DFT results

Calculations on GaIrV6 in Pm-3 with HISS yield a unit cell volume of 104.5 Å³ and a number of atoms in the cell of 8.

With DFT (PBE), we obtain for LuCaBaAsO6 in P4/nmm a unit cell volume of 262.2 Å³, a number of atoms in the cell of 20 and a volume per atom of 13.11 Å³.